Computed values

r²SCAN run on Al1 Ca3 N3 (P21/c) finished: first-order pressure coefficient of the electronic gap = 67.1 meV/GPa, computed change in band gap per unit volumetric strain = -6.87 eV, incompressibility K = 102 GPa
r2SCAN+rVV10 shifted to the HSE06 gap run on MnN2Br2 (C2/m) finished: n at 589 nm along the indicatrix axis 31° from the crystallographic c axis = 1.72, index of refraction for b-polarized light (589 nm) = 1.76, index of refraction at 589 nm along a principal axis tilted 23° from a = 1.81
r2SCAN+U+rVV10 run on Cl8 Li1 Mn2 Rb3 (P-3m1) finished: formation energy = -1.94 eV atom⁻¹
BEEF-vdW run on Sc4PtIn3 (P4/mmm), (110) surface, 4.6 Å film finished: workfunction = 3.78 eV
HSE06 run on xenotime yttrium phosphate (I41/amd), point defect Cl_O finished: ε(1+/1-) − E_v = 4.53 eV, E_c − ε(1+/1-) = 3.30 eV
r2SCAN+rVV10 run on diyttrium carbide electride (R-3m) finished: compression modulus = 67 GPa
r2SCAN+rVV10 run on La6 P3 S2 Se1 (C2/m) finished: occupied Se 4p band center relative to the Fermi level = -4.17 eV, 3p orbital population per S atom (occupied states) = 4.6, occupied S 3p band center relative to the Fermi level = -4.37 eV
r2SCAN+rVV10 with HSE06 band edges run on Ti(10-11) [P63/mmc]/BeTe(110) [F-43m] interface (remark: this method failed a lab check: a barrier's change between two metals on one substrate) finished: φ_Bn = 1.13 eV, φ_Bp = 1.26 eV
HSE06 run on orthorhombic Ca2Si (Pnma), interstitial Ca (remark: further charges may be stable) finished: ε(2+/1+) − E_v = 0.68 eV, E_c − ε(2+/1+) = 0.03 eV, ε(1+/0) − E_v = 0.71 eV, donor ionization energy (1+/0) = 0.00 eV
r2SCAN+rVV10 run on Bi2 Mg1 (C2/m) finished: V/N = 28.6 Å³/atom
r²SCAN run on Ba1 La2 Mg1 O5 (I4/mcm) finished: computed minimum direct band gap = 4.00 eV
r2SCAN+rVV10 run on α-mercuric iodide (P42/nmc) finished: electron DOS effective mass = 0.21 mₑ, conduction band effective density of states N_c at room temperature = 2.5e+18 cm⁻³, energy separation to the next conduction band = 1.09 eV, effective hole mass = 0.94 mₑ, valence-band density-of-states effective mass = 1.8 mₑ, hole effective density of states (Nv) at room temperature = 6e+19 cm⁻³ [experiment: HgI2 (phase not stated): hole mass 1.55 m_e (along c, polaron mass, at 5 K or lower, cyclotron resonance)]